First-principles data

At the r2SCAN level, Hf3TaC4 (space group Pm-3m) shows a cell volume V (Z = 1) of 96.64 Å³.
According to MACE-MPA-0 (machine-learned potential), ordered Si0.5Sn0.5 (space group No. 187) has a unit-cell volume of 110.5 Å³ and a number of atoms in the cell of 4.
At the HSE06 level, CsLiCdS2 (space group No. 119) shows a cell volume of 261.1 Å³ and a number of formula units Z of 2.
At the r2SCAN level, K2PbBi3 (space group No. 166) shows a conventional cell volume (hexagonal axes, Z = 3) of 648.0 Å³.
At the r2SCAN+D3(BJ) level, CH3F2NOS (space group No. 2) shows a unit cell volume (Z = 2) of 199.5 Å³.
At the PBEsol level, delta′-dititanium nitride shows a cell volume (12 atoms) of 148.1 Å³.
At the r2SCAN level, V7Mo (space group No. 139) shows a cell volume (Z = 2) of 216.3 Å³.
At the TM level, Pb4CdSTe4 (space group No. 166) shows a unit cell volume (hexagonal axes, Z = 3) of 922.2 Å³ and a volume per atom of 30.74 Å³.
According to SevenNet-l3i5 (machine-learned potential), SnWO5 (space group No. 6) has a volume of the unit cell (Z = 1) of 100.2 Å³.
At the r2SCAN level, NaFeMoO5 (space group No. 15) shows a unit-cell volume of 420.2 Å³ and a number of atoms in the cell of 32.
According to SevenNet-0 (machine-learned potential), Ba2CdF6 (space group I4/mmm) has a cell volume V (Z = 2) of 318.5 Å³ and a volume per atom of 17.69 Å³.
According to PBE+D3(BJ), SbB7N8 (space group Cm) has a unit-cell volume (Z = 2) of 363.9 Å³.
At the HSE06 level, K3BSe3 (space group No. 176) shows a volume of the conventional unit cell (14 atoms) of 478.0 Å³.
According to LAK, ordered PbZnSe0.5Te1.5 (space group No. 115) has a cell volume of 291.9 Å³ and a number of atoms in the cell of 8.
At the r2SCAN+rVV10 level, LiSiF5 (space group C2/c) shows a cell volume of 290.4 Å³ and a number of atoms in the cell of 28.
According to LDA, CaHgBr2 (space group R-3m) has a cell volume V (hexagonal axes, Z = 3) of 425.6 Å³.
At the PBEsol level, CdAl2SiO6 (space group No. 187) shows a cell volume V (Z = 1) of 112.4 Å³.
At the PBEsol level, KLaTa2O7 (space group No. 91) shows a cell volume of 601.9 Å³ and a number of atoms in the cell of 44.
At the vdW-DF3-opt2 level, PtAs2O2 (space group No. 166) shows a unit cell volume (hexagonal axes) of 245.9 Å³ and a number of atoms in the cell of 15.
According to HSEsol+SOC, Ti3TaNb2W3Al3 (space group Imm2) has a unit cell volume (Z = 2) of 383.7 Å³ and a volume per atom of 15.99 Å³.
At the r2SCAN level, VMo6 (space group No. 166) shows a unit cell volume (hexagonal axes, 21 atoms) of 320.8 Å³.
According to PET-OMat-S (machine-learned potential), Ta4SiC2As (space group P-6m2) has a unit cell volume of 113.1 Å³, a number of atoms in the cell of 8 and a volume per atom of 14.14 Å³.
According to WC, PbSrSTe (space group No. 160) has a unit cell volume (hexagonal axes, 12 atoms) of 365.1 Å³.
According to r2SCAN, hexagonal trisodium bismuthide (space group No. 194) has a unit cell volume (Z = 2) of 234.3 Å³.